DFT results

Cd<sub>2</sub>TeS [#115]; PET-OMAD-S+D3(BJ) (machine-learned potential); unit cell volume: 112.9 Å³; number of formula units Z: 1; volume per atom: 28.22 Å³
CuFeV<sub>2</sub>O<sub>6</sub> [#146]; PBE+U; unit cell volume (hexagonal axes, 30 atoms): 313.5 Å³; volume per atom: 10.45 Å³
Be<sub>8</sub>CoIrAl<sub>2</sub> [#115]; DFT (r2SCAN); unit cell volume: 218.4 Å³; number of atoms in the cell: 24
LaSn [#63]; SevenNet-l3i5 (machine-learned potential); unit cell volume (8 atoms): 259.7 Å³; volume per atom: 32.46 Å³
jacobsite (MnFe<sub>2</sub>O<sub>4</sub>); CHGNet 0.3.0 (machine-learned potential); unit cell volume (56 atoms): 654.9 Å³
TiMoN<sub>2</sub> [#166]; MACE-MPA-0 (machine-learned potential); unit cell volume (hexagonal axes): 118.9 Å³; number of atoms in the cell: 12
Ag2BeSnS4 [I-4]; DFT (r2SCAN); unit cell volume (16 atoms): 339.7 Å³
HgMoO4 [C2/c]; HISS; unit cell volume: 329.9 Å³; number of formula units Z: 4